Simulation summary

According to r2SCAN+rVV10, monoclinic barium zirconium sulfide (Ba2Zr3S8) [C2/m, #12] has a ⟨V_Bader⟩(Ba) of 28.3 Å³, a ⟨V_Bader⟩(Zr) of 12.6 Å³ and a ⟨V_Bader⟩(S) of 32.4 Å³.

According to r2SCAN+rVV10, K2Cu2SeS [Amm2] has a ⟨V_Bader⟩(K) of 22.8 Å³, a ⟨V_Bader⟩(Cu) of 19.9 Å³, a ⟨V_Bader⟩(Se) of 42.1 Å³ and a ⟨V_Bader⟩(S) of 38.2 Å³.

At the HSE06 hybrid DFT level, migration of the O vacancy in YOF (rhombohedral, q=+2) (remark: not checked against measurements) shows a migration energy for a single jump over the shortest distance (2.78 Å) of 0.82 eV.

According to r2SCAN meta-GGA, Ag6ZnAl5 [C2/m] has a ħω_p of 6.43 eV, a root-mean-square Fermi velocity of 10.9 ×10⁵ m/s, an electrical resistivity times electron MFP of 13.8 ×10⁻¹⁶ Ω m², a minimum plasma energy ħω_p of 6.12 eV, a max. plasma freq. of 7.00 eV and a product of resistivity and electron mean free path along the most favourable axis of 12.0 ×10⁻¹⁶ Ω m².